Simulation summary

Calculations on B2HfMn3O8 (Pmc2_1, No. 26) with PBE+U yield a conventional cell volume (Z = 2) of 315.3 Å³ and a volume per atom of 11.26 Å³.